r2SCAN predicts that Pt4HgTe3 (No. 8) has a crystal density of 12.29 g/cc, an E_coh of 4.00 eV per atom and a DOS(E_F) of 0.401 per eV per atom. r2SCAN predicts that PtNi2Co2Fe (No. 38) (Amm2-type order, 57% pairs of dissimilar atoms) has a crystal density of 11.46 g/cc and a ⟨d_NN⟩ of 2.505 Å. r2SCAN gives Mn5Na4O12 (No. 5) a crystal density of 4.01 g/cc, a ΔE vs. competing phases of 13 meV/atom and an E_coh of 4.64 eV per atom. r2SCAN predicts that OsFe7 (No. 229) has a crystal density of 9.88 g/cc, a ΔE vs. competing phases of 43 meV/atom, an E_coh of 5.05 eV per atom and a DOS(E_F) of 0.92 per eV per atom. r2SCAN gives ZnAg2SiO4 (No. 121) a crystal density of 6.055 g/cc, a ⟨d_NN⟩ of 1.860 Å, an a-axis lattice constant of 4.324 Å, a c-axis lattice parameter of 10.95 Å and an avg. NN distance at the O site (4 neighbors) of 2.081 Å. r²SCAN+U predicts that Cu11O26As6 (No. 2) has a crystal density of 5.31 g/cc and a ΔE vs. competing phases of 24 meV/atom. r2SCAN predicts that RbKHfO2(O2) (P21/c) has a crystal density of 5.08 g/cc and a ΔE vs. competing phases of 43 meV/atom. r²SCAN+rVV10 gives Cs7Co4Se8 (C2/c) a crystal density of 4.67 g/cc.